Simulation summary

compound	space group	method	volume of the conventional unit cell [Å³]	number of formula units Z
Ge2SSe	Pmm2	PET-OMat-S (machine-learned potential)	89.81	1